{"formula": "cesium hexafluoroplatinate(IV) (Cs2PtF6)", "sg": "P-3m1", "case": "absolute temperature 300 K", "xc": "DFT-r2SCAN", "lattice thermal conductivity within one 100 nm grain (a) [W/(m K)]": 0.87, "lattice thermal conductivity within one 100 nm grain (b) [W/(m K)]": 0.87, "lattice thermal conductivity within one 100 nm grain (c) [W/(m K)]": 0.62}
{"formula": "BiCuNiS3", "sg": "P212121", "case": "at 300 K", "xc": "DFT-r2SCAN", "lattice thermal conductivity within one 100 nm grain (a) [W/(m K)]": 1.2, "lattice thermal conductivity within one 100 nm grain (b) [W/(m K)]": 1.8, "lattice thermal conductivity within one 100 nm grain (c) [W/(m K)]": 0.96}
{"formula": "Hf1 La2 O6 Sr1", "sg": "R3", "case": "absolute temperature 600 K", "xc": "DFT-r2SCAN", "lattice thermal conductivity within one 100 nm grain (a) [W/(m K)]": 2.1, "lattice thermal conductivity within one 100 nm grain (b) [W/(m K)]": 2.1, "lattice thermal conductivity within one 100 nm grain (c) [W/(m K)]": 1.5}
{"formula": "Ca3Ga2N4", "sg": "C2/m", "case": "at 300 K", "xc": "DFT-r2SCAN", "lattice thermal conductivity within one 100 nm grain (a) [W/(m K)]": 4.8, "lattice thermal conductivity within one 100 nm grain (b) [W/(m K)]": 8.2, "lattice thermal conductivity within one 100 nm grain (c) [W/(m K)]": 4.7}